CsBaSr₂Ge₄ (Pmmn) by DFT-r2SCAN => unit cell volume 533.8 Å³, number of formula units Z 2
VMn₄Al₈ (I4/mmm) by DFT-PBE => unit cell volume (Z = 2) 373.1 Å³
PdCu₅ (C2/m) by DFT-r2SCAN => unit cell volume 145.0 Å³, number of formula units Z 2, volume per atom 12.08 Å³
Hf₂TiC₂N (P3m1) by DFT-PBE => unit cell volume 69.41 Å³, number of formula units Z 1
Mn2CrO4 (C2/c) by DFT-r2SCAN => unit cell volume (28 atoms) 303.7 Å³, volume per atom 10.85 Å³
dolomite-type MgCd(CO₃)₂ by r²SCAN+rVV10 => unit cell volume (hexagonal axes) 305.1 Å³, number of formula units Z 3, volume per atom 10.17 Å³
Ga₂TaO₅ (Pna2₁) by DFT-r2SCAN => unit cell volume (Z = 8) 753.9 Å³
VNbC (P3m1) by DFT-r2SCAN => unit cell volume (Z = 1) 37.51 Å³
SrLu₂HfO₆ (R3̄) by DFT-PBEsol => unit cell volume (hexagonal axes) 441.5 Å³, number of formula units Z 3
Mg₃Zn₃Te₅Se (P31m) by AM05 => unit cell volume 357.0 Å³, number of formula units Z 1, volume per atom 29.75 Å³
HgIn (R-3m) by r²SCAN+rVV10 => unit cell volume (hexagonal axes, Z = 3) 149.1 Å³
CsTl₃Cd₂Ti₂O₈ (P4̄) by BEEF-vdW => unit cell volume (Z = 1) 319.6 Å³
HfSnO₄ (Cmmm) by WC => unit cell volume 150.2 Å³, number of atoms in the cell 12
Pr2Sc2As2O3 (I4/mmm) by DFT-r2SCAN => unit cell volume (18 atoms) 335.5 Å³
Sr₄Mg₅La (P4/mmm) by DFT-r2SCAN => unit cell volume (Z = 1) 357.2 Å³
TaMo₇ (P4/mmm) by DFT-HSE06 => unit cell volume 125.5 Å³, number of formula units Z 1, volume per atom 15.68 Å³
SrZrPd₂ (P4/mmm) by DFT-r2SCAN => unit cell volume (4 atoms) 88.39 Å³
CaMg₂Ag₄Al (R3̄m) by DFT-r2SCAN => unit cell volume (hexagonal axes, Z = 3) 477.4 Å³
CaHfSiO₅ (C2/c) by DFT-PBEsol => unit cell volume (32 atoms) 402.2 Å³, volume per atom 12.57 Å³
Ti₃Te (Cmcm) by r²SCAN+SOC => unit cell volume 295.9 Å³, number of formula units Z 4
Hf2Co2Sn (Cmmm) by DFT-r2SCAN => unit cell volume 173.6 Å³, number of formula units Z 2
InAg₂Sb (Pmmm) by DFT-PBEsol => unit cell volume 88.99 Å³, number of formula units Z 1
ScYO3 (C2/m) by MACE-MPA-0+D3(BJ) (machine-learned potential) => unit cell volume (Z = 4) 247.7 Å³
RbZnIF₂ (Cmcm) by r²SCAN+rVV10 => unit cell volume (20 atoms) 518.2 Å³
Y4AlGa3O12 (P-1) by DFT-r2SCAN => unit cell volume 215.7 Å³, number of formula units Z 1
InCrGaF₆ (C2) by HISS => unit cell volume 307.1 Å³, number of atoms in the cell 18
MnAu3Al (P21/m) by SevenNet-0 (machine-learned potential) => unit cell volume 167.4 Å³, number of atoms in the cell 10
WVC₂ (P4̄m2) by DFT-PBEsol => unit cell volume (4 atoms) 47.66 Å³, volume per atom 11.91 Å³
Rb₃Sr₂TaO₆ (C2/m) by r²SCAN+rVV10 => unit cell volume 411.4 Å³, number of formula units Z 2, volume per atom 17.14 Å³
SnGe (P3m1) by DFT-r2SCAN => unit cell volume 231.2 Å³, number of formula units Z 4, volume per atom 28.90 Å³
Ni₅PTe₂ (I4/mmm) by rVV10 => unit cell volume 270.1 Å³, number of atoms in the cell 16
BaSrHgGe (F4̄3m) by PET-OMAD-S (machine-learned potential) => unit cell volume 492.2 Å³, number of atoms in the cell 16